DFT results

compound; space group; functional; remark; result
Rb3FeO4; I-42m; GGA-PBE; -; "volume of the unit cell 352.3 Å³; number of formula units Z 2"
ScMgNi5; R3m; r2SCAN meta-GGA; -; volume of the unit cell (hexagonal axes, 147 atoms) 1880 Å³
In5BN5P; Cm; SevenNet-0 (machine-learned potential); -; "volume of the unit cell (24 atoms) 382.3 Å³; volume per atom 15.93 Å³"
PbC; R-3m; GGA-PBEsol; -; volume of the unit cell (hexagonal axes, Z = 6) 254.5 Å³
Ga2S5; C2/m; DFT-LDA; -; volume of the unit cell (14 atoms) 277.5 Å³
GaSc2BN4; P3m1; GGA-PBEsol; -; "volume of the unit cell 92.67 Å³; number of formula units Z 1; volume per atom 11.58 Å³"
Mo6NiSe8; R-3; SevenNet-l3i5 (machine-learned potential); -; "volume of the unit cell (hexagonal axes, 45 atoms) 906.3 Å³; volume per atom 20.14 Å³"
Sr2MoH2; Fmmm; r2SCAN meta-GGA; -; volume of the unit cell (Z = 4) 475.7 Å³
Sc2NbRu3; Cmmm; r2SCAN meta-GGA; -; "volume of the unit cell (12 atoms) 193.3 Å³; volume per atom 16.11 Å³"
rocksalt CdSe; -; PET-OMat-S (machine-learned potential); -; "volume of the unit cell 189.9 Å³; number of atoms in the cell 8"
Dy2FeC4; Ibam; r2SCAN meta-GGA; -; "volume of the unit cell (28 atoms) 358.1 Å³; volume per atom 12.79 Å³"
ScInSe3; P21/m; GGA-PBEsol; -; "volume of the unit cell (Z = 2) 266.7 Å³; volume per atom 26.67 Å³"
Sc2AgGa2; P4/mbm; r2SCAN+D3(BJ)-ATM; -; "volume of the unit cell 186.2 Å³; number of formula units Z 2; volume per atom 18.62 Å³"
NiAu4Cu5; P4/mmm; PET-OMat-S (machine-learned potential); -; "volume of the unit cell 141.4 Å³; number of atoms in the cell 10"
CaCu4In2Sn; R-3m; HSEsol+SOC; -; volume of the unit cell (hexagonal axes, 24 atoms) 459.2 Å³
SnPtS2Se2; P2/m; DFT-LDA; -; "volume of the unit cell 128.0 Å³; number of formula units Z 1"
Sr2MnSnO6; Fm-3m; r2SCAN+U; -; "volume of the unit cell 484.8 Å³; number of atoms in the cell 40; volume per atom 12.12 Å³"
Ti5Rh6Pd; Immm; r2SCAN meta-GGA; -; "volume of the unit cell (24 atoms) 350.6 Å³; volume per atom 14.61 Å³"
NiPa4O10; P-1; r2SCAN+U; -; "volume of the unit cell 194.2 Å³; number of atoms in the cell 15; volume per atom 12.95 Å³"
AgRhS2; R-3m; optB88-vdW; -; "volume of the unit cell (hexagonal axes) 236.7 Å³; number of formula units Z 3; volume per atom 19.72 Å³"
RbPCl6; C2/m; HSE12; -; volume of the unit cell (16 atoms) 486.8 Å³
ZrTiCrC; P-6m2; SevenNet-l3i5 (machine-learned potential); doubtful: it relaxed to a cell whose proportions differ from the given one's by over 8%; volume of the unit cell (Z = 2) 114.5 Å³
CrUO5(SO4); P-1; r2SCAN+rVV10; -; "volume of the unit cell 351.1 Å³; number of atoms in the cell 24"
In3Al2P5; I-4m2; LAK; -; "volume of the unit cell 483.2 Å³; number of formula units Z 2"
Pt2Te3; R-3m; PBE+D3(BJ); -; "volume of the unit cell (hexagonal axes, 30 atoms) 698.4 Å³; volume per atom 23.28 Å³"
BaSrMgHgN; Pmmm; BEEF-vdW; -; "volume of the unit cell 410.0 Å³; number of atoms in the cell 15"
Ti3VCr2N6; C2/m; HSE06 hybrid DFT; -; "volume of the unit cell 220.9 Å³; number of formula units Z 2"
Fe2CoNi4; Imm2; MACE-MPA-0 (machine-learned potential); -; "volume of the unit cell (14 atoms) 156.9 Å³; volume per atom 11.21 Å³"
chalcopyrite-type ZnSiP2; -; LAK; -; "volume of the unit cell 311.2 Å³; number of formula units Z 4; volume per atom 19.45 Å³"
NbMo2Cu; Ama2; PET-OMAD-S (machine-learned potential); -; volume of the unit cell (16 atoms) 238.6 Å³
Pb2HgSnS4; Pmm2; SCAN; -; volume of the unit cell (Z = 1) 197.6 Å³
WGeO4; P4/mmm; GGA-PBEsol; -; volume of the unit cell (6 atoms) 57.42 Å³